Computed values

Compound, Symmetry, System, Method, Remark, Result, measured
Al2NP, R-3m, -, LDA, -, computed band gap 0.0 eV, -
beta-PbF2, -, -, "HSE06's gap, shifted by Allen-Heine-Cardona theory (r²SCAN) and a learned potential's expansion (of a structure that only it relaxed)", -, "band gap at 300 K, with r2SCAN's phonons 4.48 eV", -
TiTc, Pm-3m, -, PBEsol, without LO-TO splitting, highest zone-center phonon 274 cm⁻¹, -
Cs2TlCuF6, Fm-3m, -, r²SCAN, -, density 5.86 g/cm³; cohesive energy 3.64 eV/atom, -
Zr2CP, P-3m1, -, r²SCAN, -, elastic Debye temperature 469.4 K, -
HgIBr, Pnma, -, r²SCAN+D4, -, density 6.08 g/cm³, -
LiBeSb, F-43m, -, r²SCAN, -, density 4.50 g/cm³; energy above competing phases -9 meV/atom; cohesive energy 2.98 eV/atom, -
layered LiFeO2, R-3m, -, r²SCAN+U, -, magnetic moment 0.0 μB per atom, -
TiBeSi, P-6m2, -, r²SCAN, -, density 3.73 g/cm³; energy above competing phases 43 meV/atom; cohesive energy 4.93 eV/atom; states at Fermi level 0.21 per eV per atom, -
rocksalt MgS, Fm-3m, +4.5% shear strain between [110] and [001], PBE, -, energy relative to the unstrained cell 6.114 meV/atom; shear stress 2.440 GPa, -
Mg2ScNbO6, R3, -, r²SCAN+rVV10, -, density 4.29 g/cm³; cohesive energy 6.41 eV/atom, -
BaIn2O4, Fd-3m, -, PBEsol, -, density 6.41 g/cm³, -
SrMg2Br6, P-31m, -, HSE06+D3, -, computed band gap 5.4 eV, -
ScMo2Al4, I4/mmm, -, r²SCAN, -, density 4.96 g/cm³; energy above competing phases 7 meV/atom; cohesive energy 4.64 eV/atom; states at Fermi level 0.44 per eV per atom, -
Hf4Ni4Ir3Pt5, Cmmm, -, r²SCAN, -, density 17.56 g/cm³; energy above competing phases 28 meV/atom; cohesive energy 6.72 eV/atom; states at Fermi level 0.46 per eV per atom, -
Mg2RhPd, Fm-3m, -, r²SCAN, -, volume 15 Å³ per atom, -
CaNi5GeSi2, Cmcm, -, r²SCAN, -, volume 14 Å³ per atom, -
Li4CrN3, C2/m, -, r²SCAN, -, Debye mean of the sound speeds 4.60 km/s; highest sound speed in any direction 8.28 km/s; lowest sound speed in any direction 3.32 km/s; acoustic impedance of a polycrystal 19.1 MRayl; least lattice thermal conductivity at 300 K by Cahill's model 1.46 W/(m K), -
ErFe4P2, P42/mnm, -, r²SCAN, -, density 7.86 g/cm³; energy above competing phases 29 meV/atom; states at Fermi level 0.52 per eV per atom, -
CaLuNi, Cmcm, -, "r²SCAN, for the best-conducting or the mean polarisation", -, energy of the lowest plasmon for the best-conducting or the mean polarisation 11.31 eV, -
Ba2Nb2O7, Ima2, -, PBEsol, -, "electronic permittivity 5.16; lowest optical vibration at Γ 44 cm⁻¹; highest vibration at Γ, with the longitudinal shift 822 cm⁻¹; ions' part of the static permittivity 36.6; mean frequency of the polar vibrations 110 cm⁻¹", -
Ti3ZnN, Cmcm, -, "phonons alone in r²SCAN, at 300 K", -, mean free path of electrons at 300 K in r2SCAN 3.5 nm, -
Li5Tm3Mg2N6, C2, -, r²SCAN, -, formation energy -1.1 eV per atom, -
HfAsPS2, R3m, -, HSE06, -, computed least direct gap 1.59 eV, -
BaO, P4/nmm, -, LDA, -, electron effective mass 0.41 electron masses, "BaO (phase not stated): electron mass 0.59 m_e (600 K, Hall mobility)"
Li2MgCl4, Cmmm, -, r²SCAN, -, formation energy -2.1 eV per atom, -
Ga2Te11(NH2)2, P1, -, HSE06+D3, -, computed least direct gap 1.44 eV; density 5.75 g/cm³; energy above competing phases 32 meV/atom, -
Ga2AlP3, Cmc2_1, -, r²SCAN, -, density 3.52 g/cm³; energy above competing phases 11 meV/atom; cohesive energy 3.83 eV/atom, -
La2Lu2Hf3O12, P-1, -, PBE, -, energy above competing phases 49 meV/atom, -
Sr2Cd2As3, C2/m, -, r²SCAN+rVV10, -, formation energy -0.9 eV per atom, -
ordered InP0.75Sb0.25, P-43m, -, GFN1-xTB (tight binding), -, lowest optical phonon at the zone centre (negative if imaginary) 22.95 cm⁻¹, -
Zr5Ir3B, P6_3/mcm, -, "a learned potential, quasi-harmonic to first order, on a structure that the potential relaxed and DFT didn't", -, mean linear thermal expansion at 300 K by a learned potential 8.4 10⁻⁶/K; mean linear thermal expansion from 300 to 1000 K by a learned potential 8.7 10⁻⁶/K; mean Grüneisen parameter at 300 K by a learned potential 2.01; thermal pressure coefficient at 300 K by a learned potential 4.41 MPa/K; thermal expansion along a at 300 K by a learned potential 4.5 10⁻⁶/K; thermal expansion along b at 300 K by a learned potential 4.5 10⁻⁶/K, -